DFT results

Q: What does HSE06 give for C12H20F2GeN2O2 (C2/c, No. 15)?
A: The calculated band-gap energy is 6.22 eV.

Task: estimate the r2SCAN0 result for Sr3GeO5 (P4/ncc, No. 130).
Answer: calculated band-gap energy 5.85 eV